First-principles data

hybrid DFT (HSE06) predicts that C$_{6}$H$_{12}$N$_{2}$S$_{4}$ [No. 12] has a theoretical E$_{g}$ of 3.26 eV.
r²SCAN shifted to the HSE06 gap predicts that Ba$_{2}$LaBiO$_{6}$ [No. 148] has a direct absorption onset at α = 1 μm⁻¹ of 4.01 eV, a theoretical E$_{onset}$ − E$_{g}$ of 0.36 eV, a direct absorption onset at α = 10 μm⁻¹ of 4.32 eV, a direct optical absorption coefficient α at λ = 589 nm of 0.00 per μm and a η$_{max}$ of an ideal 0.5 μm thick solar cell (direct transitions only) of 0.1 %.
DFT (r2SCAN) predicts that Zr$_{2}$PdPtCu$_{2}$In$_{2}$ [No. 115] has an EFG V$_{zz}$ (Zr) of -1.68 ×10²¹ V/m², an asymmetry parameter of the electric field gradient at Zr of 0.95, a magnitude of the Zr quadrupole coupling constant of 7.13 MHz, a Zr NQR frequency ν$_{NQR}$ (highest line) of 1.90 MHz, an EFG V$_{zz}$ (Pd) of 0.21 ×10²¹ V/m² and an asymmetry parameter of the electric field gradient at Pd of 0.00.
r²SCAN + spin-orbit coupling predicts that electrons in Mg3HfTi2N6 [C2/m] (remark: The undoped crystal's own electrons and holes change the coefficient by 10 μV/K or more up to 10¹⁸ per cm³ at 900 K, and the second set's often at heavier doping and lower temperature too. Those values hang on the gap, and on giving electrons and holes the same relaxation time. r2SCAN usually makes a gap too narrow. HSE06 gives these bands a gap of 1.49 eV) has a maximum S²σ/τ at room temperature of 12 ×10¹⁰ W/(m K² s), a maximum S²σ/τ at 600 K of 33 ×10¹⁰ W/(m K² s) and a maximum S²σ/τ at 900 K of 55 ×10¹⁰ W/(m K² s).
DFT (r2SCAN) predicts that GdCoC [No. 131] (remark: metallic, and in good metals electrons carry most of the heat) has a Pugh's ductility index (B/G) of 2.35, a P-wave velocity V$_{P}$ of 5.02 km s⁻¹, a shear-wave speed c$_{s}$ of 2.61 km s⁻¹, a mean sound velocity v$_{m}$ of 2.92 km s⁻¹, a T$_{D}$ of 348 K and a minimal lattice thermal conductivity (k$_{min}$) of 0.91 W m⁻¹ K⁻¹.
r²SCAN + spin-orbit coupling gives electrons as charge carriers in BiInS$_{2}$ [No. 15] (remark: The undoped crystal's own electrons and holes change the coefficient by 10 μV/K or more up to 10²¹ per cm³ at 300 K, up to 10²¹ at 600 K and up to 10²¹ at 900 K, and the second set's often at heavier doping and lower temperature too. Those values hang on the overlap, and on giving electrons and holes the same relaxation time. r2SCAN can close a real gap. HSE06 gives these bands no gap) a maximum S²σ/τ at 900 K of 0.73 ×10¹⁰ W/(m K² s).
DFT (r2SCAN) gives Hf$_{2}$CoNi$_{3}$Si$_{4}$ [No. 8] (under +1.5% shear between [001] and [010]) a DOS near E$_{F}$ (about ±0.2 eV) of 0.637 states/eV per atom, an E$_{strained}$ − E$_{unstrained}$ of 0.734 meV per atom and a σ$_{shear}$ of 1.196 GPa.
r²SCAN+rVV10 gives K$_{2}$Na(CO$_{3}$)(HCO$_{3}$)·2H$_{2}$O [No. 62] an electron effective mass along [010] of 0.57 m_0, an electron effective mass along [100] of 0.61 m_0 and an effective mass of electrons along the crystallographic c axis of 0.64 m_0.
r²SCAN+rVV10 shifted to the HSE06 gap predicts that Ba$_{4}$Se$_{3}$S [No. 166] has a direct absorption onset at α = 1 μm⁻¹ of 3.06 eV, a theoretical E$_{onset}$ − E$_{g}$ of 0.22 eV, a direct absorption onset at α = 10 μm⁻¹ of 3.33 eV, a direct optical absorption coefficient α at λ = 589 nm of 0.00 per μm and a η$_{max}$ of an ideal 0.5 μm thick solar cell (direct transitions only) of 3.5 %.
DFT (r2SCAN) predicts that Hg$_{2}$P$_{3}$Cl [No. 15] (remark: without LO-TO splitting) has a highest Γ-point phonon frequency of 462 1/cm.
r²SCAN+rVV10 shifted to the HSE06 gap predicts that AlSBr [No. 29] has an a-axis refractive index at 589 nm of 1.99, a n (E ∥ b, λ = 589 nm) of 2.01 and a n (E ∥ c, λ = 589 nm) of 2.01.
DFT (r2SCAN) predicts that L21 Pd$_{2}$TiSn has a Pd 4d PDOS at E$_{F}$ (states/eV/Pd atom) of 0.26, a Ti 3d PDOS at E$_{F}$ (states/eV/Ti atom) of 1.35, a Sn 5s PDOS at E$_{F}$ (states/eV/Sn atom) of 0.022 and a Sn 5p PDOS at E$_{F}$ (states/eV/Sn atom) of 0.24.
DFT (r2SCAN) predicts that the (100) surface of Ba2Ag4In3Sn [P-4m2] (ending in BaAg2InSn over BaAg2In2) has a work function of 3.52 eV.
DFT (PBEsol) predicts that ZnIn$_{2}$SnO$_{6}$ [No. 146] (-1.2% [0001] uniaxial strain) has a frequency of the lowest Γ-point optical mode (negative values denote imaginary frequencies) of 113.1 1/cm.
DFT (r2SCAN) predicts that Ti$_{3}$Pd$_{3}$Au$_{2}$ [No. 123] has a Fermi-level DOS including spin-orbit effects of 0.74 per eV per atom.
r²SCAN shifted to the HSE06 gap + spin-orbit coupling gives Pb$_{3}$(IO$_{3}$)$_{2}$Cl$_{4}$ [No. 15] a direct absorption onset at α = 1 μm⁻¹ of 4.13 eV, a theoretical E$_{onset}$ − E$_{g}$ of 0.06 eV, a direct absorption onset at α = 10 μm⁻¹ of 4.28 eV, a direct optical absorption coefficient α at λ = 589 nm of 0.00 per μm and a η$_{max}$ of an ideal 0.5 μm thick solar cell (direct transitions only) of 0.0 %.
r²SCAN+rVV10 gives BiScTe3 [R3m] an average on-site force constant of Bi of 87 N/m, an average on-site force constant of Sc of 91 N/m and an average on-site force constant of Te of 79 N/m.
DFT (PBEsol) gives LiHg2TlTe4 [I-42m] a formation energy per atom of -0.27 eV/atom.
DFT (r2SCAN) predicts that CmP$_{3}$O$_{9}$·3H$_{2}$O [No. 174] has a hole effective mass along c of 6.2 m_0.
MACE-MPA-0 (machine-learned potential) gives Ba2CdO3 [Immm] (remark: without LO-TO splitting) a highest Γ-point phonon frequency of 352 1/cm.
DFT (r2SCAN) predicts that Mg$_{2}$Zn$_{3}$SeS$_{4}$ [No. 119] has a mean phonon frequency ⟨ω⟩ for Mg atoms of 265 1/cm, a mean phonon frequency ⟨ω⟩ for Zn atoms of 145 1/cm, a mean phonon frequency ⟨ω⟩ for Se atoms of 139 1/cm and a mean phonon frequency ⟨ω⟩ for S atoms of 261 1/cm.
DFT (r2SCAN) predicts that Ag2SnGeS4 [Ama2] has a formation energy per atom of -0.33 eV/atom.
PET-OMAD-S (machine-learned potential) gives half-Heusler LiAlSn [F-43m] a longitudinal wave velocity of the polycrystalline aggregate of 4.575 km s⁻¹, a speed of sound (shear waves, polycrystal) of 2.691 km s⁻¹ and a Debye characteristic temperature from elastic data of 318.9 K.
r²SCAN+U gives CeCrBO5 [C2/c] an effective electron mass m*$_{e}$ (∥ [101]) of 26 m_0.